First-principles data

DFT-PBE gives cubic Pt (space group Fm-3m) (ε_biax = +3% in the (001) plane, all other strains zero) a bulk resistivity × MFP, basal plane of 3.823 10⁻¹⁶ Ω m², a product of resistivity and electron mean free path along the c direction of 3.713 10⁻¹⁶ Ω m², a strain energy E_s of 41.35 meV/atom and an average in-plane stress (tensile positive) of 13.08 GPa.
DFT-PBEsol gives hexagonal YGa2 (space group P6/mmm) (+1.2% isotropic strain within the (0001) plane) a bulk resistivity × MFP, basal plane of 13.02 10⁻¹⁶ Ω m², a product of resistivity and electron mean free path along the c direction of 18.98 10⁻¹⁶ Ω m² and an average in-plane stress (tensile positive) of 2.275 GPa.